{"formula": "potassium manganese bromide K3MnBr5", "sg": "I4/mcm", "xc": "r2SCAN+U+rVV10", "M_tot [μB per formula unit]": 0.00}
{"formula": "Ba4SnS5", "sg": "Cm", "xc": "r2SCAN+rVV10", "M_tot [μB per formula unit]": 0.00}
{"formula": "AgCrP2S6", "sg": "P2/c", "xc": "rev-vdW-DF2", "remark": "not the ground state", "net magnetic moment [μB per formula unit]": 3.0}
{"formula": "strontium zinc tin oxide SrZnSn2O6", "sg": "C2/m", "xc": "HSE", "magnetic moment [μB per formula unit]": 0.00}
{"formula": "HfZrTiMnAl3", "sg": "P3m1", "xc": "mBEEF", "remark": "doubtful; another spin order may be lower", "total magnetic moment [μB per formula unit]": 2.07}
{"formula": "Ba-Ag-Sn compound BaAgSn", "sg": "P63/mmc", "xc": "r²SCAN", "magnetic moment [μB per formula unit]": 0.25}
{"formula": "Mn2Al", "sg": "Cmcm", "xc": "r²SCAN", "magnetic moment [μB/formula unit]": 0.41}
{"formula": "GeReO4", "sg": "P2/c", "xc": "r²SCAN", "total magnetic moment [μB/formula unit]": 0.00}
{"formula": "zinc ruthenium fluoride ZnRuF7", "sg": "Imma", "xc": "r²SCAN", "total magnetic moment [μB/formula unit]": 0.00}
{"formula": "C15 TaCo2", "xc": "revTPSS", "net magnetic moment [μB/formula unit]": 0.67}
{"formula": "paraelectric hexagonal ScMnO3", "xc": "DFT-LDA", "remark": "other calculations of this phase find no net moment", "magnetic moment per formula unit [μB]": 3.66}
{"formula": "potassium actinium tin oxide KAcSn2O6", "sg": "P4/mmm", "xc": "r2SCAN+rVV10", "magnetic moment [μB/formula unit]": 0.00}
{"formula": "Bi2Ge3Se6", "sg": "R3m", "xc": "r2SCAN+rVV10", "magnetic moment per formula unit [μB]": 0.00}
{"formula": "Hf15ReO32", "sg": "P1", "xc": "r²SCAN", "remark": "the magnetic order is undecided", "total spin moment [μB per formula unit]": 3.00}
{"formula": "barium copper oxide Ba2CuO3", "sg": "Immm", "xc": "r2SCAN+U", "M_tot [μB per formula unit]": 0.00}
{"formula": "calcium scandium thallium carbide CaSc2TlC", "sg": "P4/mmm", "xc": "r²SCAN", "total spin moment [μB per formula unit]": 0.00}